Calculated properties

Q: What does r2SCAN+rVV10 give for arsenopyrite-type RuSbTe (space group No. 14)?
A: The total magnetic moment is 0.00 μB/formula unit.

Task: estimate the r2SCAN+rVV10 result for Th4CrNi2N7 (space group No. 71).
Answer: magnetic moment per formula unit 0.09 μB